r²SCAN+U run on rhombohedral Y2ZnNiO6 in #148 finished: electron Fröhlich coupling constant = 2.63, binding energy of the electron polaron = 128 meV, electron-polaron mass m_pol = 4.1 m_e, αh = 2.42, polaron binding energy Ep (holes) = 116 meV, hole-polaron mass m_pol = 3.1 m_e
HSE run on beta-Ga2O3 in #12, complex of a Li-for-Ga substitution and a S-for-O substitution (remark: shallow levels aren't counted) finished: minimum stable defect charge q = -2 e
r²SCAN run on Fe5Co3B8 in Cm (remark: doubtful) finished: electron spin polarization in an energy window around EF = -29.94 %, largest single-site spin moment (m_max) = 2.081 Bohr magnetons
HSE run on monoclinic ZrO2, complex of a Ca-for-Zr substitution and a La-for-Zr substitution (remark: the host may rearrange around Ca_Zr–La_Zr(+2); the host may rearrange around Ca_Zr–La_Zr(0)) finished: E(2+/0) - E_VBM = 0.35 eV, E_CBM - E(2+/0) = 4.86 eV
r²SCAN+rVV10 run on monoclinic SrBiAuTe3 in #11 finished: bulk modulus = 37 GPa
r²SCAN run on tetragonal Zr5In4Al(1 1 1) in #123 finished: WF = 3.79 eV
r²SCAN run on orthorhombic DyFe2SiC in #63 finished: average Bader charge of Dy = 1.72 e, average Bader charge of Fe = 0.15 e, average Bader charge of Si = -0.56 e, average Bader charge of C = -1.46 e
optB88-vdW run on orthorhombic NbMoB2 in #38 finished: formation energy per atom = -0.62 eV/atom
r²SCAN+rVV10 run on tetragonal AgCuZnSnTe4(2 1 1) in #82 finished: specific surface energy = 0.50 J/m2
r²SCAN run on Cd2GeP4 in Pnma, at 600 K finished: median speed of the phonons responsible for heat conduction along the easiest heat-flow direction = 2.0 km/s, median relaxation time of heat-carrying phonons along the highest-κ direction = 11 ps
r²SCAN run on ScAg4In in P6/mmm finished: average Bader charge of Sc = 1.59 e, average Bader charge of Ag = -0.40 e, average Bader charge of In = 0.01 e
GGA-PBEsol run on Al2CS in I-42d finished: low-frequency dielectric constant = 10.7
HSE run on wurtzite BP in P63mc finished: theoretical VBM–CBM gap = 1.69 eV; vs expt.: BP (F-43m): band gap = 2.0 eV (298 K)
r²SCAN run on tetragonal Hf3CO2 in #139 finished: theoretical VBM–CBM gap = 0.00 eV
HSE run on orthorhombic BaSr2Te3 in #71 finished: optical dielectric constant = 5.29, index of refraction = 2.30, birefringence Δn = 0.003, sub-bandgap reflectance = 0.155, electronic polarizability = 33.0 Å³ per formula unit
PET-OMat, harmonic, on a structure that the potential relaxed and DFT didn't run on monoclinic YNiNbO5 in #7 finished: lowest Γ-point optical phonon frequency from a machine-learned potential (negative if imaginary) = -25 1/cm, ω_max(Γ) (MLIP, no LO-TO splitting) = 816 1/cm, MLIP-predicted frequency of the softest cell-doubling mode (negative for an unstable mode) = -27 1/cm, most negative phonon frequency (MLIP, 0 if no imaginary modes) = -27 1/cm, phonon ω_max (MLIP) = 816 1/cm
r²SCAN run on trigonal SrHfTeO6 in #163 finished: formation energy per atom = -2.56 eV/atom
r²SCAN run on triclinic Na6Be8O11 in #2 finished: average Bader charge of Na = 0.88 e, average Bader charge of Be = 1.74 e, average Bader charge of O = -1.75 e
r²SCAN run on Ba2SrSbO6 in Fm-3m finished: N(EF) including spin-orbit coupling = 0.56 per eV per atom
PET-OMat-S (machine-learned potential) run on K2AcSbS4 in P2/m finished: Voigt–Reuss–Hill shear modulus = 21.03 GPa, E_VRH = 52.82 GPa, polycrystalline Poisson's ratio ν (Hill average) = 0.256, polycrystalline longitudinal sound velocity = 4.025 km/s, polycrystalline transverse sound velocity = 2.306 km/s, θD from the mean sound velocity = 247.9 K
r²SCAN run on Mg3Ga2O4 in P21/m finished: mean atomic volume = 11.0 Å³/atom
r²SCAN+rVV10 with HSE06 band edges run on 1L-CdPSe3/1L-ZrNCl (remark: this method failed a lab check: barrier for holes) finished: VBO (ZrNCl − CdPSe3) = -1.19 eV
r²SCAN run on orthorhombic Ca5Cu in #51 finished: zz component of the Cu electric-field-gradient tensor in its principal axis system = -1.46 ×10²¹ V/m², Cu-site field-gradient asymmetry parameter = 0.78, absolute value of eQV_zz/h at the copper nucleus = 7.74 MHz, highest ν_NQR(Cu) = 4.24 MHz
r²SCAN + spin-orbit coupling run on monoclinic Ba5Bi2O2 in #12, electrons (remark: The undoped crystal's own electrons and holes change the coefficient by 10 μV/K or more up to 10¹⁸ per cm³ at 900 K, and the second set's often at heavier doping and lower temperature too. Those values hang on the gap, and on giving electrons and holes the same relaxation time. r2SCAN usually makes a gap too narrow. HSE06 gives these bands a gap of 1.11 eV) finished: thermoelectric power at 300 K and a carrier density of 1e+18 cm⁻³ = -535 uV/K, thermoelectric power at 300 K and a carrier density of 1e+19 cm⁻³ = -338 uV/K, thermoelectric power at 300 K and a carrier density of 1e+20 cm⁻³ = -154 uV/K, thermoelectric power at 300 K and a carrier density of 1e+21 cm⁻³ = -54 uV/K
r²SCAN run on orthorhombic La2ZrS5 in #62 finished: mass-specific isochoric heat capacity at 298 K = 0.347 J/g·K
GGA-PBEsol run on monoclinic Al4As3Sb in #6 finished: theoretical VBM–CBM gap = 0.80 eV
r²SCAN+rVV10 run on monoclinic CsRbSiS3 in #12 finished: energy above the convex hull = 0.0 meV per atom, cohesion energy = 3.95 eV/atom, crystal density = 3.09 g cm⁻³
r²SCAN run on HoRu2P2 in I4/mmm finished: average atomic basin volume of holmium from Bader analysis = 14.9 Å3, average atomic basin volume of ruthenium from Bader analysis = 15.9 Å3, average atomic basin volume of phosphorus from Bader analysis = 15.1 Å3
r²SCAN run on monoclinic Sc2Se2S in #12, neutral Se vacancy, Se-rich finished: defect formation energy without geometry optimisation = 4.13 eV, variation of the total magnetic moment = 0.0 Bohr magnetons
r²SCAN run on orthorhombic LaPt2Zn5 in #71 finished: interband ε2 at 0.5 eV = 84, interband ε2 at 0.75 eV = 63, interband ε2 at 1 eV = 50, interband ε2 at 1.25 eV = 37, interband ε2 at 1.5 eV = 30, interband ε2 at 2 eV = 15
r²SCAN+rVV10 run on triclinic C12H8ClNO2S2 in #2 finished: electron effective mass for density of states calculations = 9.4 m_e, 300 K effective density of conduction-band states NC = 7.3e+20 cm^-3, splitting between the lowest and second-lowest conduction bands = 0.02 eV, mh = 9.2 m_e, density of states effective mass of holes = 8.4 m_e, effective density of states at the valence band edge at 300 K = 6.1e+20 cm^-3
r²SCAN+rVV10 with HSE06 band edges run on Ge2TeSe in Pm, interstitial H, in the growth that favours it most finished: midgap formation energy = 1.29 eV